Simulation summary

formula & symmetry & case & theory & remark & result \\
\hline
hexagonal PdCaTe & P6_3/mmc, #194 & - & HSE06 with spin–orbit coupling & - & intrinsic σ/τ along the a axis at 300 K 0.051 ×10¹⁸ per Ω m s; intrinsic σ/τ along the a axis at 600 K 0.52 ×10¹⁸ per Ω m s; intrinsic σ/τ along the a axis at 900 K 1.6 ×10¹⁸ per Ω m s; σ_cc/τ at zero doping and T = 300 K 0.0058 ×10¹⁸ per Ω m s; σ_cc/τ at zero doping and T = 600 K 0.069 ×10¹⁸ per Ω m s; σ_cc/τ at zero doping and T = 900 K 0.29 ×10¹⁸ per Ω m s \\
monoclinic Pb3S2Br2 & C2/m, #12 & - & AM05 & doubtful: it includes the strain energy of another functional's geometry & formation enthalpy -0.69 eV per atom \\
monoclinic Hg3AsI3 & Pm, #6 & - & r2SCAN+rVV10 & - & electron effective mass along b 0.049 m_e; conduction-band effective mass at 8° from the c axis 0.13 m_e; electron effective mass m* along a direction tilted 8° from the reciprocal axis a* 0.26 m_e \\
YZrN2 & R-3m & - & GGA-PBEsol & - & magnetic moment 0.00 Bohr magnetons per atom \\
orthorhombic CoSc2As & Amm2, #38 & - & r²SCAN & - & magnitude of C_Q(As) 38.1 MHz; maximum arsenic nuclear quadrupole resonance (NQR) frequency 19.5 MHz \\
YAlF6 & Fm-3m & F vacancy & r2SCAN with HSE06 band edges & - & PL band width W(300 K) for hole capture by the 0 state 0.90 eV \\
BaCr2As2 & I4/mmm & - & r²SCAN & - & n(Ba 5p) per atom summed over filled states 6.0; normalized first moment of the occupied Ba 5p projected density of states about E_F -13.77 eV; n(Cr 3d) per atom summed over filled states 5.0; normalized first moment of the occupied Cr 3d projected density of states about E_F -1.87 eV; n(As 4s) per atom summed over filled states 1.7; normalized first moment of the occupied As 4s projected density of states about E_F -10.95 eV \\
Cs4Au3 & I-43d & - & r²SCAN & - & DOS(E_F) 1.10 per eV per atom \\